Computed values

crystal & symmetry & functional & remark & HSE06 mean altermagnetic band splitting [eV] \\
\hline
Mn4HTe2Br3 & P3m1 & a test of r²SCAN+rVV10's magnetic order (no splitting calculated) & not an altermagnet & 0.000 \\
AlRuO4 & P2/c & a test of r²SCAN's magnetic order (no splitting calculated) & not an altermagnet & 0.000 \\